RhZr6Br15 in Im-3m was studied in r2SCAN+rVV10 shifted to the HSE06 gap, where its static index of refraction (electronic only) equals 2.55, its optical permittivity ε_opt equals 6.48, its RI at 589 nm equals 2.86, its direct absorption edge (α = 1 μm⁻¹) equals 1.57 eV, its computed energy difference ΔE (absorption onset minus band gap) equals 0.01 eV and its direct absorption edge (α = 10 μm⁻¹) equals 1.97 eV.

Within r2SCAN+U shifted to the HSE06 gap, Cl2 Cs3 F5 Mn2 in I4/mmm, #139 is found to have a static index of refraction (electronic only) of 1.62, an optical permittivity ε_opt of 2.62, a RI at 589 nm of 1.63, a long-wavelength refractive-index anisotropy of 0.014, a birefringence value (Δn) at λ = 589 nm of 0.015 and a ν_d of 59.